Computed values

r2SCAN gives C3 Mn4 Ti2 Zn3 [C2/c] an electric field gradient V_zz at Ti of 1.90 ×10²¹ V/m², an EFG asymmetry (Ti) of 0.19, an absolute value of the nuclear quadrupole coupling constant of titanium of 11.4 MHz and a highest ν_NQR(Ti) of 2.43 MHz.
r2SCAN gives Ag1 F6 Ge1 Rb1 [P312] an electric field gradient V_zz at Ge of 0.24 ×10²¹ V/m², an EFG asymmetry (Ge) of 0.00, an absolute value of the nuclear quadrupole coupling constant of germanium of 1.13 MHz, a highest ν_NQR(Ge) of 0.188 MHz, an electric field gradient V_zz at F of 12.8 ×10²¹ V/m² and an EFG asymmetry (F) of 0.27.